First-principles data

## GdHPd3 [P4mm, tetragonal]
r²SCAN results
mean binding energy of hydrogen in the compound: -0.09 eV per atom
(V_filled − V_empty)/V_empty for H insertion: 3.7 %
energy above competing phases after complete H removal: -157 meV per atom
energy above hull after full H removal: -157 meV per atom
average H binding energy: -0.09 eV